Simulation summary

crystal; symmetry; case; method; surface energy [J/m²]
aluminum trichloride; C2/m; (110) slab, terminated by Cl over Cl and Al; r²SCAN+rVV10; 0.30